Calculated properties

Formula; Space group; Functional; Remark; Result
rhombohedral PuNp₃Na₄S₈; R-3m; r2SCAN; -; net magnetization 0.52 T
LaAuOS; Cmme; HSE06; -; theoretical band-gap energy 1.6 eV
hexagonal Co₇Ce₂B₃; P6/mmm; r2SCAN; -; "hull distance 12 meV/atom; cohesive energy per atom 5.27 eV/atom; density 8.61 g/cm^3"
orthorhombic TeS; P2₁2₁2₁; r2SCAN+rVV10; -; "elastic stiffness C44 7.6 GPa; elastic stiffness C55 7.3 GPa; elastic stiffness C66 3.2 GPa"
IrGa–6H-SiC(0001) interface; -; r2SCAN with HSE06 band edges; this method failed its lab check; "E_c − E_F at the interface 1.34 eV; E_F − E_v at the interface 1.57 eV"
orthorhombic MnPt₂Si; Cmcm; r2SCAN; -; "ε_2 at 3 eV excluding the intraband (Drude) term 14; ε_2 at 5 eV excluding the intraband (Drude) term 10"
SrMgPt2Ge2; P-3m1; r2SCAN; -; "average atomic basin volume of strontium from Bader analysis 19.2 Å3; average atomic basin volume of magnesium from Bader analysis 5.5 Å3; average atomic basin volume of platinum from Bader analysis 27.9 Å3; average atomic basin volume of germanium from Bader analysis 19.9 Å3"
triclinic C₁₄H₁₀O₂N₂Br₂; P-1; r2SCAN+rVV10; -; "O-site V_zz 13.8 ×10²¹ V/m²; η of the EFG at O 0.51; O quadrupolar coupling constant C_Q (absolute value) 8.53 MHz; highest pure quadrupole resonance frequency of oxygen 2.45 MHz; N-site V_zz -8.55 ×10²¹ V/m²; η of the EFG at N 0.43"
P63/mmc NiSb(10-10) on F-43m ScAuSn(110); -; r2SCAN+rVV10 with HSE06 band edges; this method failed a lab check: a barrier's change between two metals on one substrate; "E_c − E_F at the interface 0.29 eV; E_F − E_v at the interface -0.13 eV"
orthorhombic GeNbS₃; Pnma; r2SCAN+rVV10; -; "average atomic basin volume of germanium from Bader analysis 20.7 Å3; average atomic basin volume of niobium from Bader analysis 12.3 Å3; average atomic basin volume of sulfur from Bader analysis 26.0 Å3"
rhombohedral NiMgLa₂O₆; R-3; phonons at Γ and the response to a field (r2SCAN+U); -; "zero-frequency dielectric constant ε(0) given to AMSET 23.2; effective polar phonon energy 50 meV"
orthorhombic CuLaCaS₃; Pnma; r2SCAN; -; "elastic stiffness C11 129 GPa; elastic stiffness C12 29.9 GPa; elastic stiffness C13 53.0 GPa; elastic stiffness C22 128 GPa; elastic stiffness C23 44.8 GPa; elastic stiffness C33 116 GPa"
cubic RhRb₂Cl₆; Fm-3m; r2SCAN+rVV10; -; "net magnetization 0.050 T; spin polarization P at the Fermi energy -100 %"
NaMgInCl6; P-31c; r2SCAN+rVV10 shifted to the HSE06 gap; -; "photon energy hν at the 1 per micron onset of direct absorption 5.26 eV; theoretical onset–gap separation (E_onset − E_gap) 0.06 eV; photon energy hν at the 10 per micron onset of direct absorption 5.52 eV; absorption coefficient at 589 nm from direct transitions 0.00 per μm; ideal PCE at 0.5 μm absorber thickness (direct transitions only) 0.0 %"
CaMg4S5; C2/m; r2SCAN; -; "rms atomic displacement of calcium per Cartesian direction at 0 K 0.048 angstrom; rms atomic displacement of magnesium per Cartesian direction at 0 K 0.060 angstrom; rms atomic displacement of sulfur per Cartesian direction at 0 K 0.051 angstrom"
tetragonal Pd₂RhTa; P4/mmm; r2SCAN; -; density of states at the Fermi level 0.14 per eV per atom